Task: estimate the r2SCAN shifted to the HSE06 gap result for Ca7V3N9 (P21/m).
Answer: theoretical excess of the optical onset over the energy gap 0.01 eV, direct optical absorption coefficient α at λ = 589 nm 6.4 per μm and limiting efficiency of a 0.5-micrometre-thick solar cell based on the direct absorption spectrum 32.5 %

Q: What does r2SCAN+rVV10 give for Rb3CrNp3Se8 (R-3m)?
A: The density of states at the Fermi level is 0.18 per eV per atom.

Q: What does r²SCAN give for KCdSbI$_5$Br (P1)?
A: The electron effective mass m* is 0.93 m0.

Task: estimate the HSE06 result for S on O's site in CaO2 (C2/c).
Answer: (+1/0) defect level above the top of the valence band 0.65 eV and (+1/0) defect level below the bottom of the conduction band 4.52 eV